Calculated properties

Crystal  Symmetry  Functional  Result
Sn3Te3Se  P21/m  r2SCAN+rVV10  resistivity–mean free path product along the worst axis 40.2 ×10⁻¹⁶ Ω m²
Ba3BeN2S  P4/mmm, no. 123  MACE-MPA-0 (machine-learned potential)  lowest zone-centre optic mode frequency (negative when imaginary) -102.5 1/cm